Simulation summary

Compound & Symmetry & Case & Theory & Remark & Result & measured \\
\hline
SiSe2 & I-42d & - & r2SCAN+rVV10 & - & electron mass m* in the basal (ab) plane 0.73 m₀; electron effective mass along [001] 0.44 m₀ & - \\
C14H28CoN2O16P4 & P-1, triclinic & - & r2SCAN+rVV10 & - & G-modulus 9.6 GPa; Young's modulus 24.6 GPa; Poisson's ratio 0.28; density ρ 1.84 g cm⁻³; bulk modulus B 14.5 GPa; A^U 6.2 & - \\
KW2O4F5 & C2/c & (001) surface & HSE06, as a correction to r2SCAN+rVV10 & - & surface HSE06 ionisation potential (IP) 10.16 eV; EA (HSE06, most stable surface) 5.72 eV & - \\
Cs2NbCl4I2 & I4/mmm, tetragonal & neutral missing niobium atom, 36-atom supercell & PBEsol+DMFT & - & largest long-lived d-shell local moment in the paramagnetic state 0.000 μB; maximum instantaneous local moment of a d shell 1.559 μB & - \\
Mg3Zn3S4Se2 & P3m1 & -2% uniaxial strain along [1-100] & r2SCAN & - & hole conductivity effective mass (directional harmonic mean) 0.486 m₀; energy difference ΔE with respect to the unstrained lattice 1.980 meV atom⁻¹; longitudinal stress in uniaxial tension (+) or compression (−) -1.381 GPa & - \\
Ba2Pa2O7 & Imma, orthorhombic & - & r2SCAN & - & me* (DOS) 9.5 m₀; effective density of states in the conduction band at room temperature 7.3e+20 cm⁻³; energy distance from the lowest conduction band to the next 0.06 eV; effective hole mass 1.1 m₀; density of states effective mass of holes 1.1 m₀; NV (300 K) 2.9e+19 cm⁻³ & - \\
B2 PdAl & Pm-3m & - & rVV10 & - & lattice parameter along the a axis 3.092 angstrom & a = 3.053 Å (B2, high-temperature phase, 560-700 C) \\
Y2CoMnO6 & R-3 & - & HSE06 & - & calculated energy gap 0.00 eV & - \\
Ga4N2PAs & Pm, monoclinic & magnesium substituting for gallium (site 1 of 4), substituted fraction x = 1/16 & vdW-DF3-opt2 & doubtful: it includes the strain energy of another functional's geometry & substitutional energy -0.05 eV & - \\
ordered BeTe0.25Se0.75 & P-43m, cubic & temperature: 300, grain: 20 & Boltzmann equation in PET-MAD, on a structure that the potential relaxed and DFT didn't & - & MLIP-BTE ⟨κ_lat⟩ at room temperature 49.03 W m-1 K-1; largest principal value of the lattice thermal conductivity tensor at room temperature (machine learning interatomic potential, phonon BTE) 49.03 W m-1 K-1; phonon thermal conductivity κph in the direction where it is lowest, from the Boltzmann equation with an ML potential at room temperature 49.03 W m-1 K-1; lattice thermal conductivity anisotropy ratio κ_max/κ_min at room temperature (BTE, machine-learned potential) 1.00; isotopically pure mean κL at room temperature (MLIP, BTE) 72.45 W m-1 K-1; average phonon linewidth as a percentage of frequency at room temperature from a BTE calculation with a machine learning potential (MLP) 0.29 % & - \\
Sc4GeSiC2 & P-6m2 & - & r2SCAN & - & G-modulus 78.9 GPa; Young's modulus 191 GPa; Poisson's ratio 0.21; density ρ 3.83 g cm⁻³; bulk modulus B 110 GPa; A^U 0.06 & - \\
Li2PdO2 & Immm & Cl on O's site, in the growth that favours it most & r2SCAN with HSE06 band edges & further charges may be stable & charge-state +1 formation energy (EF at the VB maximum) 1.21 eV; charge-state 0 formation energy (EF at the VB maximum) 3.30 eV & - \\
Cu2CdSnTe2S2 & Fmm2, orthorhombic & (001)-oriented surface, half a plane of Cu termination above 2 Te & r2SCAN+rVV10 & - & E_vac − EF 4.29 eV & - \\
FeSn2F6 & P-1, triclinic & - & r2SCAN+U+rVV10 & - & B/G 1.79; longitudinal speed of sound 3.21 km/s; transverse acoustic velocity 1.81 km/s; Debye sound velocity vD 2.02 km/s; Debye temperature θD 246 K; minimal lattice thermal conductivity (k_min) 0.64 W m-1 K-1 & - \\
ZrGe4O10 & P-1 & (012) surface & r2SCAN & - & E_surf 1.16 J m⁻² & - \\
TlV5S8 & Cm, monoclinic & - & r2SCAN & - & one-dimensional rms displacement of Tl atoms at 298 K 0.194 angstrom; one-dimensional rms displacement of V atoms at 298 K 0.082 angstrom; one-dimensional rms displacement of S atoms at 298 K 0.081 angstrom & - \\
TlLuP2S6 & P21, monoclinic & - & r2SCAN & - & E_hull 0.0 meV atom⁻¹; cohesion energy 3.98 eV atom⁻¹; density ρ 4.44 g cm⁻³; E_form (SOC) -0.873 eV atom⁻¹ & - \\
CaPd4Bi & F-43m, cubic & - & r2SCAN & - & Ca-3d N(EF) per eV per Ca atom 0.24; Pd-4d N(EF) per eV per Pd atom 0.72; Bi-6s N(EF) per eV per Bi atom 0.042; Bi-6p N(EF) per eV per Bi atom 1.03 & - \\
ZnSbCl7 & P21/c, monoclinic & - & r2SCAN+rVV10 & - & calculated energy gap 2.29 eV & - \\
Fr2CeCl6 & P-3m1 & - & r2SCAN+U & - & Ce–Cl nearest-neighbor distance 2.63 angstrom; Fr–Cl nearest-neighbor distance 3.77 angstrom & - \\
BiSiSe3 & R-3, rhombohedral & nitrogen substituting for selenium & r2SCAN+rVV10 with HSE06 band edges & - & acceptor ionization energy (0/1-) 0.02 eV; (0/1-) defect level below the bottom of the conduction band 1.28 eV & - \\
SrSc2Se4 & Fd-3m, cubic & - & r2SCAN & - & magnetic moment per atom 0.00 μB/atom & - \\
Pr21Fe8C12Bi7 & Fm-3m, cubic & - & r2SCAN & 4f moments left out & slope of ln(magnetic moment) vs. ln(volume) 1.58; bulk modulus B 66.9 GPa & - \\
Cs3RbZn2F9 & P-3m1, trigonal & - & r2SCAN & - & Zn-3d N(EF) per eV per Zn atom 0.60; F-2p N(EF) per eV per F atom 0.36 & - \\
Ti2IrTe6 & C2/m, monoclinic & - & r2SCAN+rVV10 & - & plasma energy 2.12 eV; root-mean-square Fermi velocity 4.47 ×10⁵ m/s; resistivity–mean free path product (ρλ) 55.4 ×10⁻¹⁶ Ω m²; minimum unscreened plasma frequency 0.56 eV; max. plasma freq. 3.48 eV; resistivity scaling figure of merit ρλ for the best axis 21.5 ×10⁻¹⁶ Ω m² & - \\
Ta6O & C2/m, monoclinic & pressurized to 20 GPa & r2SCAN & - & lowest zone-center optical phonon frequency (negative if imaginary) 103.8 cm⁻¹ & - \\
a-Se0.57Ge0.38S0.05 & - & - & r2SCAN with HSE06's shift & a learned potential made the glass & refractive index at a wavelength of 1550 nm 2.680 & - \\
Y5ScAl4 & P4/mmm, tetragonal & - & r2SCAN & - & G-modulus 38.2 GPa; Young's modulus 94.9 GPa; Poisson's ratio 0.24; density ρ 4.02 g cm⁻³; bulk modulus B 61.1 GPa; A^U 2.4 & - \\
B20 RuGe & P213 & (111) surface, ending in Ge over 3 Ru, from the bulk band edges & HSE06 & - & surface IP 4.97 eV & - \\
BaPbGe & P2/m, monoclinic & - & r2SCAN+rVV10 & - & volume per atom 32.6 Å³/atom & - \\
BiInSe3 & Cmc21, orthorhombic & - & r2SCAN and r2SCAN+rVV10 & signs depend on the cell's orientation & lattice contribution to the linear electro-optic coefficient r33 13.0 pm/V; lattice contribution to the linear electro-optic coefficient r23 -7.88 pm/V; lattice contribution to the linear electro-optic coefficient r13 -5.63 pm/V; lattice contribution to the linear electro-optic coefficient r51 -4.81 pm/V; lattice contribution to the linear electro-optic coefficient r42 1.39 pm/V & - \\
TaNiS3 & P21/m, monoclinic & - & r2SCAN+rVV10 & - & modulus of the tantalum nuclear quadrupole coupling e²Qq/h 1299 MHz; maximum tantalum nuclear quadrupole resonance (NQR) frequency 273 MHz & - \\